Ag1 Sc1 Se2 in P-3m1, No. 164, bromine-for-selenium substitution (Br_Se) by r²SCAN with HSE06 band edges -> E(+/0) - E_VBM 1.50 eV, E_CBM - E(+/0) 0.02 eV
Au1 Pd8 Ti2 in C2/m, No. 12 by r2SCAN meta-GGA -> hyperbolic spectral bandwidth Δ(ħω) 0.00 eV, absorptive part ε2 of the interband dielectric function averaged from 800 to 2500 nm 46
Ag2 O8 Pb1 Se2 in R-3m, No. 166 by r²SCAN-L -> average electron effective mass 0.52 m0
La1 N1 O1 Sr1 in R3m, No. 160, at 300 K by r2SCAN meta-GGA -> κL 5.7 W/m·K, lattice thermal conductivity κ_pure of isotopically pure material 5.7 W/m·K, lattice thermal conductivity at a crystallite size of 100 nm 4.2 W/m·K, phonon thermal diffusivity Dph 2.8 mm²/s, isochoric heat capacity per unit volume 2.05 MJ/(m³ K), heat-capacity-weighted anharmonic phonon linewidth as a percentage of frequency 3.3